DFT results

DFT (r2SCAN) gives MnBaON [#63] a unit-cell volume (16 atoms) of 266.7 Å³ and a volume per atom of 16.67 Å³.
r2SCAN+rVV10 gives Tl2MgO2 [R-3m] a unit-cell volume (hexagonal axes) of 249.3 Å³ and a number of atoms in the cell of 15.
DFT (r2SCAN) gives SrInAlTe4 [I222] a unit-cell volume (Z = 2) of 491.3 Å³.
PET-OMAD-S (machine-learned potential) predicts that MoNb5C3N3 [#156] has a unit-cell volume of 126.4 Å³ and a number of formula units Z of 1.
PET-OMAD-S (machine-learned potential) gives TiHfMg2O6 [#225] a unit-cell volume of 481.3 Å³ and a number of formula units Z of 4.
r2SCAN+rVV10 predicts that TaCs5S4Br2 [#38] has a unit-cell volume (24 atoms) of 988.8 Å³.
DFT (PBEsol) predicts that CdKSbCl6 [#149] has a unit-cell volume of 274.9 Å³ and a number of formula units Z of 1.
DFT (r2SCAN) predicts that LaNi4Sb2 [P42/mnm] has a unit-cell volume of 240.0 Å³ and a number of formula units Z of 2.